With r2SCAN, we obtain for Cu5RuSc6 [Cmmm] a unit-cell volume (24 atoms) of 404.4 Å³.